With DFT-HSE06, we obtain for Ga₄Mg₃O₉ (space group P1̄) a theoretical band gap of 4.1 eV. With r2SCAN+rVV10+SOC, we obtain for CuHfSn (space group P6̄m2) a density of states within about 0.2 eV of the Fermi level of 0.355 states/eV per atom. Calculations on Al₂ClF₂₅Sr₁₀ (space group Fd3̄m) with DFT-r2SCAN yield a field gradient Vzz (Al) of 0.29 ×10²¹ V/m², a field gradient's asymmetry (Al) of 0.00, a quadrupole coupling size (Al) of 1.04 MHz, a highest NQR line (Al) of 0.313 MHz and a field gradient Vzz (Cl) of 0.00 ×10²¹ V/m². With HSE06 + spin-orbit coupling, we obtain for electrons in MgZnSi2As4 (space group I-4) a highest power factor over relaxation time (with a coefficient of at least 100 microvolt per K, 300 K) of 12 ×10¹⁰ W/(m K² s). Calculations on CaCoP2O7 (space group P-1) (at 300 K) with r2SCAN+U yield a frequency below which heat is carried in 100 nm grains (50%) of 95 cm-1 and a frequency below which heat is carried in 100 nm grains (90%) of 321 cm-1. With DFT-r2SCAN, we obtain for GaH₄Rb (space group F4̄3m) ((111) in-plane biaxial strain of -0.5%) an energy relative to the unstrained cell of 0.054 meV/atom and a mean in-plane stress, positive in tension of -0.097 GPa. Calculations on Au₈Rh (space group I4/mmm) with DFT-r2SCAN yield a width of hyperbolic range of 0.00 eV and a mean interband ε2 from 800 to 2500 nm of 35. With DFT-r2SCAN, we obtain for Li6OsN4 (space group P42/nmc) a bulk modulus of 88 GPa. Calculations on magnesium gallate (MgGa₂O₄) (space group Pnma) (carriers: electrons) with HSE06 with spin-orbit coupling where it matters yield a mean electron mass of 0.30 m_e. With DFT-r2SCAN, we obtain for In₃Pd₂Sc₃ (space group P6̄2m) a shear modulus of 42.4 GPa, a Young's modulus of 110 GPa, a Poisson ratio of 0.30, a density of 7.08 g/cm³, a hydrostatic bulk modulus of 91.8 GPa and a universal anisotropy index of 0.18. Calculations on FrO₄PtRb₂ (space group Immm) with DFT-HSE06 yield a theoretical least direct gap of 2.22 eV. With DFT-r2SCAN, we obtain for AlRh₆Zn₅ (space group Cmmm) a shear modulus of 91.5 GPa, a Young's modulus of 238 GPa, a Poisson ratio of 0.30, a density of 10.1 g/cm³, a hydrostatic bulk modulus of 199 GPa and a universal anisotropy index of 0.41. With r2SCAN + spin-orbit coupling, we obtain for AgCoY (space group Cmcm) an orbital moments (spins along c, Co) of 0.061 μB. With r2SCAN+U+rVV10, we obtain for CsFeH3CP2O10 (space group P21/c) a net moment of 0.0 μB/atom. Calculations on RbFeF4 (space group P4/mmm) with r2SCAN+U yield a shear modulus of 16.7 GPa, a Young's modulus of 45.5 GPa, a Poisson ratio of 0.36, a density of 3.71 g/cm³, a hydrostatic bulk modulus of 52.9 GPa and a universal anisotropy index of 19. With PET-MAD-S 1.6+D3(BJ) (machine-learned potential), we obtain for P4Se4Br3Cl (space group Cm) a lowest optical phonon at the zone centre (negative if imaginary) of -45.13 cm⁻¹. With r2SCAN+rVV10, we obtain for SrBi3 (space group Pm-3m) an elastic constant (C11) of 59.5 GPa, an elastic constant (C12) of 43.0 GPa and an elastic constant (C44) of 20.8 GPa. Calculations on Cd₂F₈KRh (space group P2/m) with DFT-r2SCAN yield an energy above hull of 68 meV/atom, a cohesive energy of 3.61 eV/atom and a density of 4.88 g/cm³. Calculations on CuHfNiSc (space group F4̄3m) with DFT-r2SCAN yield a colour CIELAB (L*) of 68, a colour CIELAB (a*) of -1, a colour CIELAB (b*) of -6 and a colour CIELAB (C*) of 6. Calculations on AsCrO₆Sn (space group P4₂nm) with r2SCAN+U yield an energy above hull of 28 meV/atom, a density of 6.10 g/cm³ and a formation energy with spin-orbit coupling of -1.849 eV/atom. Calculations on Hf₂S₆Ti (space group R3̄) with HSE06+D3(BJ) yield an energy of formation of -1.8 eV/atom. Calculations on Cl₆KPuSc (space group P3̄1c) with r2SCAN+U yield a magnetisation of 0.25 T. Calculations on CHLiO₂ (space group C2/c) with r2SCAN+rVV10 yield an electron mass (along b) of 4.3 m_e, an electron mass (at 15° from [10−1]) of 4.7 m_e and an electron mass (at 9° from [101]) of 7.4 m_e. Calculations on Ba₅Bi₂O₁₀ (space group Cc) with DFT-r2SCAN yield a rms displacement at 298 K (O, a) of 0.136 Å, a rms displacement at 298 K (O, b) of 0.128 Å and a rms displacement at 298 K (O, c) of 0.119 Å. Calculations on Se on Si's site in GeSiSe3 (space group C2/m) with r2SCAN+rVV10 with HSE06 band edges (remark: further charges may be stable) yield a unpaired electrons (charge 0) of 0.00, a unpaired electrons (charge -1) of 1 and a unpaired electrons (charge -2) of 0.00. Calculations on Ag2Zn3Al4 (space group P3m1) with DFT-r2SCAN yield an interband ε2 (3 eV) of 5.2 and an interband ε2 (5 eV) of 2.0. Calculations on NbPtS₄Se₂Ta (space group Cm) with DFT (LDA) yield a density of states within about 0.4 eV of the Fermi level of 0.171 states/eV per atom and an energy of mixing from PtNb2S4Se2 and PtTa2S4Se2 in the C2/m structure of -0.218 meV/atom. Calculations on the Br_Se defect in Nb₂Pd₃Se₈ (space group Pbam) (4h position, fractional coordinates 0.07, 0.38, 0.5) with DD-RSH-CAM (remark: further charges may be stable) yield a transition level above valence band (+1/0) of 0.84 eV and a transition level below conduction band (+1/0) of 0.16 eV. Calculations on GePb₂S₄ (space group P2₁/c) with r2SCAN+rVV10 yield a nearest neighbours (Ge–S) of 2.20 Å and a nearest neighbours (Pb–S) of 2.82 Å. Calculations on CuH₄O₆P₂ (space group P2₁/c) with DFT-HSE06 yield a theoretical least direct gap of 4.47 eV. With r2SCAN+rVV10, we obtain for Fr4PoS (space group P4/mmm) a field gradient Vzz (Fr) of 10.4 ×10²¹ V/m², a field gradient's asymmetry (Fr) of 0.30, a field gradient Vzz (Po) of 5.15 ×10²¹ V/m², a field gradient's asymmetry (Po) of 0.00, a field gradient Vzz (S) of -0.40 ×10²¹ V/m² and a field gradient's asymmetry (S) of 0.00. With G0W0 from r2SCAN, we obtain for BCsP₄Si₃ (space group C2/m) a theoretical band gap by G0W0 of 2.37 eV.